First-principles data

Ac2MgHfO6 [P21/c] was studied in DFT (r2SCAN), where its field gradient Vzz (Mg) equals -0.122 ×10²¹ V/m², its field gradient's asymmetry (Mg) equals 0.93, its quadrupole coupling size (Mg) equals 0.589 MHz, its highest NQR line (Mg) equals 0.158 MHz, its field gradient Vzz (Ac) equals -23.7 ×10²¹ V/m² and its field gradient's asymmetry (Ac) equals 0.26. Tm2Ru3Ge5 [Ibam] was studied in DFT (r2SCAN), where its unscreened plasma energy of free electrons equals 1.60 eV, its least unscreened plasma energy over polarisations equals 0.83 eV, its lowest plasmon equals 18.70 eV, its sunlight absorbed by an opaque piece equals 53 %, its daylight through a 10 nm film equals 26 % and its width of hyperbolic range equals 0.00 eV. A sheet of CaSn2S5 [Pmmn] (2 layers) was studied in rVV10, where its cleavage energy equals 0.31 J/m2. Within DFT (r2SCAN), Cs3Cu2O4 [Cmcm] is found to have a computed band gap of 0.63 eV. Ba2ErRuO6 [Fm-3m] was studied in DFT (r2SCAN) (remark: without LO-TO splitting), where its top optical phonon equals 776 cm-1. Cu2Al3 [R-3m] was studied in DFT (r2SCAN), where its reflectance (450 nm) equals 72 %, its reflectance (550 nm) equals 74 %, its reflectance (633 nm) equals 78 % and its reflectance (650 nm) equals 78 %. Within hybrid DFT (HSE06), the point defect Hf(Ge) in Ge33.33O66.67 glass (at.%) (average over sites) (remark: this method failed its lab check; a learned potential made the glass) is found to have a transition level above valence band (+1/0) of 0.86 eV and a transition level below conduction band (+1/0) of 4.36 eV. Within DFT (r2SCAN), Al3Au4Ca2Zn [P-4m2] is found to have an energy of formation of -0.65 eV/atom. Ca 2p3/2 in antiperovskite Ca3OSn was studied in hybrid DFT (HSE06), where its binding energy from the valence band top equals 345.51 eV. RbKV2O6 [C2/c] was studied in hybrid DFT (HSE06), where its computed least direct gap equals 4.75 eV and its computed band gap with spin-orbit coupling equals 4.65 eV. AgO8P2Rb3 [P-1] was studied in DFT (r2SCAN), where its volume equals 18.0 Å³/atom. Within DFT (r2SCAN), NiRhSi2 [P4mm] is found to have a colour CIELAB (L*) of 76, a colour CIELAB (a*) of 0.00, a colour CIELAB (b*) of 4 and a colour CIELAB (C*) of 4. Within DFT (r2SCAN), Ga11La6NbO28 [C2] is found to have a mean Bader basin volume (La) of 18.8 Å³, a mean Bader basin volume (Ga) of 8.3 Å³, a mean Bader basin volume (Nb) of 8.9 Å³ and a mean Bader basin volume (O) of 14.0 Å³. Pb on Zr's site in Pb4Zr3TiO12 [P1] (site 1a at 0.64 0.69 0.88) was studied in r²SCAN with HSE06 band edges, where its zero phonon line (electron capture at charge -1) equals 2.11 eV, its relaxation energy (electron capture at charge -1) equals 1.03 eV, its mean phonon energy (electron capture at charge -1) equals 65 meV, its lower bound on the Huang Rhys factor (electron capture at charge -1) equals 15.9, its classical barrier to nonradiative capture (electron capture at charge -1) equals 0.29 eV and its emission peak if radiative (electron capture at charge -1) equals 1.08 eV. Within DFT-PBEsol, Ba2O3Sr [Fddd] is found to have a bulk modulus of 81 GPa. A (101)-oriented surface of Au4Ti [I4/m] (top layer a half-occupied layer of Ti, then Au) was studied in DFT (r2SCAN), where its outer atoms move out from slab middle (Ti) equals -0.43 Å.